When trigonal Mg7Ag2In (space group P3m1) is calculated with r²SCAN, the average Bader volume of Mg is 9.1 Å³, the average Bader volume of Ag is 52.8 Å³ and the average Bader volume of In is 54.9 Å³.